Calculated properties

DFT (r2SCAN) run on Al1 Ga1 P2 in P-4m2, no. 115 finished: conventional cell volume (4 atoms) = 81.68 Å³
PET-OMAD-S (machine-learned potential) run on Hf1 N1 Ti2 in Cmmm, no. 65 finished: unit cell volume (Z = 2) = 114.9 Å³, volume per atom = 14.37 Å³
HSEsol run on Pt2 Zr1 in Immm, no. 71 finished: volume of the unit cell = 101.7 Å³, number of atoms in the cell = 6
DFT (PBEsol) run on In26 Zr1 in I4/mmm, no. 139 finished: volume of the unit cell (54 atoms) = 1346 Å³, volume per atom = 24.93 Å³
SevenNet-l3i5 (machine-learned potential) run on O4 Sn1 Ti1 in I41/a, no. 88 finished: volume of the conventional unit cell = 266.2 Å³, number of formula units Z = 4, volume per atom = 11.09 Å³
DFT (PBE) run on S2 Se1 Te2 Zn5 in F222, no. 22 finished: unit-cell volume = 975.0 Å³, number of atoms in the cell = 40, volume per atom = 24.38 Å³
MACE-MPA-0 (machine-learned potential) run on NiAs-type BeTe in P63/mmc finished: volume of the unit cell = 75.51 Å³, number of atoms in the cell = 4
DFT (PBEsol) run on Mo1 Ni1 Pt1 V1 in Pmmm, no. 47 finished: volume of the unit cell (Z = 1) = 52.92 Å³
r2SCAN+rVV10 run on Fe1 In1 Te2 in Fdd2, no. 43 finished: unit cell volume (Z = 24) = 2892 Å³
DFT (r2SCAN) run on Mg1 Pd4 Sc2 Sn1 in R-3m, no. 166 finished: cell volume (hexagonal axes, Z = 3) = 411.4 Å³
DFT (PBEsol) run on lonsdaleite (C) finished: unit cell volume = 22.45 Å³, number of atoms in the cell = 4
SevenNet-l3i5 (machine-learned potential) run on Ba2ZrHfO6 in P4/mmm finished: volume of the conventional unit cell = 151.3 Å³, number of formula units Z = 1
AM05 run on Co3Al2Si3O12 in Ia-3d finished: unit cell volume = 1494 Å³, number of atoms in the cell = 160, volume per atom = 9.340 Å³
DFT (r2SCAN) run on Pb2Cu(BO3)2 in P21/c finished: cell volume (22 atoms) = 279.0 Å³
hybrid DFT (HSE06) run on Ge4 In1 Ni3 Y2 in P-4m2, no. 115 finished: cell volume = 170.7 Å³, number of formula units Z = 1
DFT-LDA run on Si2 W1 in Fm-3m, no. 225 finished: unit-cell volume (12 atoms) = 196.7 Å³
DFT (r2SCAN) run on Ag6 Cu1 in I4/mmm, no. 139 finished: unit-cell volume = 230.4 Å³, number of atoms in the cell = 14
r2SCAN+D4 run on Nb3SeI7 in P3m1 finished: volume of the unit cell (11 atoms) = 349.4 Å³
DFT (PBEsol) run on CuScSe2 in I-42d finished: unit cell volume (Z = 4) = 377.8 Å³
DFT-LDA run on MgCdPb2Sb4 in I-4 finished: cell volume = 550.0 Å³, number of atoms in the cell = 16
WC run on ZrNiCuAl in P-6m2 finished: conventional cell volume = 117.6 Å³, number of formula units Z = 2
rVV10 run on C1 Se2 in C2/c, no. 15 finished: volume of the unit cell = 340.3 Å³, number of atoms in the cell = 12
DFT-LDA run on MgCdZn3S5 in R3m finished: unit cell volume (hexagonal axes) = 609.3 Å³, number of formula units Z = 3
vdW-DF3-opt1 run on Cd2Zn2SeTe3 in P3m1 finished: cell volume V (8 atoms) = 235.8 Å³